At the r²SCAN+U+rVV10 level, the (100) surface of NaMo₆Cl₁₃ (sodium molybdenum chloride) (space group P1̄) (terminated by Na over Cl, from the bulk band edges) shows a valence band maximum below the vacuum level of 6.91 eV.
According to r²SCAN+rVV10, the (0001) surface of CsLa2SbTe2 (space group P-3m1) has a valence band maximum below the vacuum level of 1.64 eV.
According to DFT-HSE06, Ba₃OS₂(101̄1) (space group P3̄m1) (terminated by a half layer of Ba over S, Ba and O, from the bulk band edges) has a valence band maximum below the vacuum level of 4.24 eV.
At the DFT-HSE06 level, the (001) surface of FrVTe₂ (francium vanadium telluride) (space group C2/c) (5.6 Å thick layer) shows a valence band maximum below the vacuum level of 5.16 eV.
According to DFT-HSE06, copper(I) sulfate(001) (space group Fddd) (terminated by CuO₂ over S, from the bulk band edges) has a valence band maximum below the vacuum level of 5.99 eV.
At the HSE12s level, Sr₂ZnNAs(100) (space group P2₁/m) (6.5 Å thick layer) shows a valence band maximum below the vacuum level of 2.55 eV.
At the DFT-r2SCAN level, yttrium titanium tantalate(131) (space group P2₁/c) shows a valence band maximum below the vacuum level of 6.86 eV.
According to DFT-r2SCAN, rubidium aluminate(111) (space group Fd3̄m) has a valence band maximum below the vacuum level of 3.16 eV.
According to DFT-HSE06, the (114) surface of CuIn3P2S2 (space group P-4m2) (ending in CuIn3P2S2 over CuIn3P2S2, from the bulk band edges) has a valence band maximum below the vacuum level of 5.46 eV.
According to DFT-HSE06, ordered AgTe₀.₅S₁.₅(010) (space group Cmc2₁) (terminated by S over Te and Ag₂S₂, from the bulk band edges) has a valence band maximum below the vacuum level of 5.86 eV.
According to HSE06+D3, a sheet of Hf4ZrSe10 (space group C2/m) (1 layer) has a valence band maximum below the vacuum level of 6.12 eV.
According to DFT-HSE06, C₇H₃NO₄Pb(100) (space group P2₁/c) (terminated by a half layer of H over H, from the bulk band edges) has a valence band maximum below the vacuum level of 6.03 eV.
According to r²SCAN+rVV10, the (100) surface of KSb (potassium antimonide) (space group P2₁/c) has a valence band maximum below the vacuum level of 2.87 eV.
According to r²SCAN+rVV10, the (001) surface of SbAsO4 (space group P21/m) has a valence band maximum below the vacuum level of 6.74 eV.
According to SCAN+rVV10, the (010) surface of KAuCdS₂ (potassium gold cadmium sulfide) (space group P2/c) (5.3 Å thick layer) has a valence band maximum below the vacuum level of 4.99 eV.
According to DFT-HSE06, lithium yttrium tungstate(100) (space group P2/c) (terminated by a half layer of Li over O, from the bulk band edges) has a valence band maximum below the vacuum level of 8.33 eV.
At the DFT-HSE06 level, the (100) surface of Ba4GeSiS8 (space group Pmc21) (ending in S over Ba2SiS2, from the bulk band edges) shows a valence band maximum below the vacuum level of 6.28 eV.
At the r²SCAN+U level, Fe₂BP₃O₁₂(101̄2) (space group P6₃/m) (terminated by O over a half layer of O, a half layer of O, a half layer of O, P, P, Fe and 2 O, from the bulk band edges) shows a valence band maximum below the vacuum level of 9.81 eV.
At the DFT-HSE06 level, cadmium diarsenide(211) (space group I4₁22) (terminated by a half layer of Cd over As, from the bulk band edges) shows a valence band maximum below the vacuum level of 4.97 eV.
At the DFT-HSE06 level, the (010) surface of Ba₂LaAlSe₅ (barium lanthanum aluminum selenide) (space group Cmc2₁) (terminated by Se over Se, from the bulk band edges) shows a valence band maximum below the vacuum level of 6.73 eV.
According to DFT-r2SCAN, the (11-20) surface of MoO3 (space group R3c) (ending in half a plane of O over half a plane of O and O, from the bulk band edges) has a valence band maximum below the vacuum level of 8.96 eV. In the lab, MoO3 (Pnma) shows a surface ionisation energy of 9.5 eV.
At the DFT-r2SCAN level, high-temperature hexagonal barium aluminate(0001) (terminated by Al over 3 O, from the bulk band edges) shows a valence band maximum below the vacuum level of 6.34 eV.
According to DFT-HSE06, the (11̄0) surface of Nb₂S₉ (niobium sulfide) (space group P1̄) (terminated by S over S and 2 S, from the bulk band edges) has a valence band maximum below the vacuum level of 5.48 eV.
According to DFT-r2SCAN, orthorhombic perovskite HoGaO₃(100) (remark: 4f levels left out) has a valence band maximum below the vacuum level of 6.49 eV.
According to HSE12s, the (001) surface of Ag2TeO3 (space group P21/c) (10.8 Å film) has a valence band maximum below the vacuum level of 5.95 eV.
At the DFT-r2SCAN level, pyrite-type SiN₂(210) (terminated by a half layer of N over a half layer of Si, a half layer of N, a half layer of N, a half layer of Si, a half layer of N and N, from the bulk band edges) shows a valence band maximum below the vacuum level of 6.57 eV.
At the DFT-PBEsol level, the (0001) surface of Na₂Li₂PbSb₂ (sodium lithium lead antimonide) (space group R3̄m) (8.4 Å thick layer) shows a valence band maximum below the vacuum level of 2.62 eV.
At the r²SCAN+U level, Na₂Ni(SO₄)₂·4H₂O(001) (space group P2₁/c) (terminated by O over H, from the bulk band edges) shows a valence band maximum below the vacuum level of 7.22 eV.
According to DFT-HSE06, cesium lead carbonate fluoride(0001) (space group P6̄m2) (terminated by PbCO₃ over CsF, from the bulk band edges) has a valence band maximum below the vacuum level of 6.66 eV.
At the DFT-HSE06 level, the (100) surface of Ba2CaMoO6 (space group Fm-3m) (ending in O over 2 Ba, from the bulk band edges) shows a valence band maximum below the vacuum level of 5.37 eV.
According to DFT-r2SCAN, the (001) surface of Ca4Mn2O7 (space group Cmce) has a valence band maximum below the vacuum level of 4.57 eV.
According to DFT-HSE06, ordered Hg₀.₅Cd₀.₅Te(101̄4) (space group R3m) (terminated by a half layer of HgCd over 2 Te, from the bulk band edges) has a valence band maximum below the vacuum level of 5.28 eV.